Calculated properties

formula	space group	system	functional	remark	spin polarization near E_F [%]	largest on-site spin moment [μB]
Ti2FeIr2CuGa2	P-4m2, no. 115	P-4m2 atomic arrangement with 100% mixed pairs	BLYP	doubtful	4.53	0.081
Mg6MnFeO8	P4/mmm, no. 123	-	r2SCAN	-	99.99	4.269
CaZrCo2	P4/mmm, no. 123	-	rSCAN	-	-22.08	1.295
CrCo5	Cm, no. 8	(010) surface plane, thickness t = 6.2 Å	PBEsol	doubtful: the cells may be in different spin or electronic states, so their differences needn't come from the stated change	-28.33	1.766